Calculated properties

| crystal | space group | system | method | remark | result | experimental value |
|---|---|---|---|---|---|---|
| γ-NiB$_4$O$_7$ | - | - | r²SCAN+U shifted to the HSE06 gap | - | direct optical absorption onset E$_{onset}$ at 1 μm⁻¹ 5.48 eV; calculated absorption edge offset above E$_g$ 0.38 eV; direct optical absorption onset E$_{onset}$ at 10 μm⁻¹ 6.10 eV; direct contribution to the absorption coefficient at 589 nm 0.00 per μm; ideal solar cell efficiency for a 0.5 μm thick absorber with direct absorption only 0.0 % | - |
| RuPt$_4$NiGe$_4$ | Amm2, No. 38 | - | AM05 | doubtful: it includes the strain energy of another functional's geometry | E$_{form}$ -0.35 eV/atom | - |
| BaSbO$_2$Cl | Cmcm, No. 63 | V$_{\mathrm{O}}$, under the most favorable growth conditions for the defect | r²SCAN with HSE06 band edges | further charges may be stable | ΔE$_f$(q = +2) with the Fermi energy at the VBM -1.39 eV; ΔE$_f$(q = +1) with the Fermi energy at the VBM 0.18 eV; ΔE$_f$(q = 0) with the Fermi energy at the VBM 1.67 eV; ΔE$_f$(q = -1) with the Fermi energy at the VBM 5.08 eV; ΔE$_f$(q = -2) with the Fermi energy at the VBM 8.95 eV | - |
| BaSr(O$_2$)$_2$ | C2/m, No. 12 | - | a learned potential, harmonic, on a structure that the potential relaxed and DFT didn't | - | wavenumber of the lowest-lying q = 0 optical phonon computed with an ML potential (negative for an unstable mode) -53 cm-1; highest Γ-point phonon frequency without LO-TO splitting (machine-learning potential) 899 cm-1; lowest cell-doubling zone-boundary phonon frequency (MLIP, imaginary modes shown as negative) -129 cm-1; wavenumber of the largest imaginary mode from a machine-learned force field (written as negative, 0 if absent) -129 cm-1; MLIP maximum phonon frequency 903 cm-1 | - |
| RhSi(111) [P2$_1$3]/Ca$_2$SnO$_4$(010) [Pbam] interface | - | - | r²SCAN+rVV10 | this method failed a lab check: work of separation | work of separation 2.52 J/m2 | - |
| Rb$_2$NbCl$_6$ | Fm$\bar{3}$m, No. 225 | - | vdW-DF3-opt1 | doubtful: the average over energy may be far from the value at the Fermi level itself, and can even change the other way | electronic DOS in a window of about ±0.4 eV centered on the Fermi energy 0.750 states/eV per atom | - |
| CaYPd$_6$ | P$\bar{6}$m2, No. 187 | V$_{\mathrm{Pd}}$ (q = 0) (site 2 of 2), vs. pure elements, 24 atoms/cell | PBEsol | - | defect formation enthalpy ΔH$_f$ 1.14 eV | - |
| L12 Pd$_3$Ag | - | - | HSE06 | - | lowest zone-centre optic mode frequency (negative when imaginary) 139.6 cm-1 | - |
| Ag$_4$In$_3$Sn$_2$ | C2/m, No. 12 | - | r2SCAN | - | Ag 4d electron count per atom (filled states) 9.8; centroid of the occupied Ag 4d PDOS (E$_F$ = 0) -5.27 eV; In 5s electron count per atom (filled states) 1.4; centroid of the occupied In 5s PDOS (E$_F$ = 0) -5.20 eV; In 5p electron count per atom (filled states) 2.0; centroid of the occupied In 5p PDOS (E$_F$ = 0) -3.47 eV | - |
| LaMn$_4$Al$_8$ | I4/mmm, No. 139 | - | r2SCAN | - | average Bader volume of La 21.2 Å^3; average Bader volume of Mn 17.6 Å^3; average Bader volume of Al 14.9 Å^3 | - |
| tellurium(IV) fluoride (TeF$_4$) | P2$_1$2$_1$2$_1$, No. 19 | - | r2SCAN | - | powder SHG coefficient 0.60 pm/V; maximum second-order NLO coefficient d for co-polarized fundamental and SH waves 0.82 pm/V; Miller's rule coefficient Δ 0.121 pm/V | - |
| TaSe | R-3m | - | the bands' velocities (r²SCAN, with PBEsol's spin-orbit correction) | - | ω$_p$ (r2SCAN + SOC correction, if any) 1.60 eV | - |
| Cs$_3$V$_2$Br$_9$ | P6$_3$/mmc, No. 194 | - | r²SCAN+U+rVV10 | - | depth of the other spin channel's band edge below the valence band maximum 0.46 eV; absolute difference between majority- and minority-spin CBM energies 1.13 eV | - |
| LaRhTeO$_6$ | P312, No. 149 | temperature: 300 | Boltzmann equation in PET-MAD, on a structure that the potential relaxed and DFT didn't | - | average κ$_L$ at 300 K (MLIP, BTE) 6.04 W/mK; lattice thermal conductivity along the most conductive direction at 300 K from the Boltzmann transport equation with a machine-learned potential 6.62 W/mK; lowest directional lattice thermal conductivity at 300 K from the Boltzmann transport equation with a machine-learning interatomic potential 4.89 W/mK; highest-to-lowest directional ratio of lattice thermal conductivity κ$_l$ at 300 K obtained by solving the BTE with a machine learning potential (MLP) 1.35; isotopically pure mean κ$_L$ at 300 K (MLIP, BTE) 6.07 W/mK; proportion of lattice thermal conductivity due to interband phonon tunnelling at 300 K (Boltzmann transport, machine-learned interatomic potential) 3.04 % | - |
| Au(111) [Fm$\bar{3}$m]/Mg$_2$Sn(111) [Fm$\bar{3}$m] interface | - | - | r²SCAN+rVV10 | - | minimum distance across the interface d$_{min}$ 2.56 Å; interface dipole barrier 2.05 eV | - |
| Cs$_2$IrAgH$_6$ | P$\bar{3}$m1, No. 164 | - | r2SCAN | - | average Bader volume of Cs 39.8 Å^3; average Bader volume of Ir 18.9 Å^3; average Bader volume of Ag 23.8 Å^3; average Bader volume of H 9.7 Å^3 | - |
| Mn3B4 | Immm | at 300 K | r2SCAN | metallic, and in good metals electrons carry most of the heat; the lattice part leaves out scattering by electrons, so may be too high | electronic thermal conductivity at 300 K from the Wiedemann–Franz law (PBEsol) 22 W/mK; phonon thermal conductivity 60 W/mK; isotopically pure lattice thermal conductivity 61 W/mK; κ$_{lat}$ (grain size 100 nm) 24 W/mK; lattice contribution to the thermal diffusivity 17 mm²/s; isochoric heat capacity Cv 3.45 MJ/(m³ K); anharmonic phonon line width in % of frequency (heat-capacity-weighted average) 0.57 | thermal conductivity = 8.6 W/(m K) |
| LaPTe | P21/m | - | r²SCAN+rVV10 | - | E$_{form}$ -1.41 eV/atom | - |
| amorphous Si58Al23Sc19 oxide | - | - | r2SCAN | a learned potential made the glass | formation energy E$_f$ -3.083 eV/atom | - |
| Y$_2$MgS$_4$ | Pnma, No. 62 | - | r2SCAN | - | rate of change of the band gap with pressure -24.2 meV/GPa; calculated hydrostatic deformation potential of the gap (dE_g/dlnV) 1.60 eV; calculated hydrostatic deformation potential of the lowest direct gap (dE/d ln V) 1.60 eV; bulk modulus B 66.0 GPa | - |
| YRu2RhB2 | Cmmm | - | r2SCAN | - | bare plasma frequency ω$_{pl}$ 4.22 eV; Fermi velocity v$_F$ (rms) 4.15 ×10⁵ m/s; ρλ 12.4 ×10⁻¹⁶ Ω m²; minimum plasma frequency 3.44 eV; ω$_p$,max 5.34 eV; ρλ along the most favorable axis 8.24 ×10⁻¹⁶ Ω m² | - |
| PbTi$_2$KO$_6$ | C2/c | - | r2SCAN | - | average K-site bond length (4 nearest neighbors) 2.800 Å | - |
| Cs$_3$W$_2$N$_5$ | I4$_1$, No. 80 | - | r2SCAN | - | crystal density 5.98 g/cm^3; energy above the lowest-energy combination of other phases 27 meV per atom; cohesive energy (E$_{coh}$) 4.83 eV/atom | - |
| HoCrTeO$_6$ | P$\bar{3}$1c, No. 163 | - | r²SCAN+U | - | rms displacement of O along c at 298 K 0.078 Å; u$_{rms}$ of O perpendicular to c at 298 K 0.073 Å | - |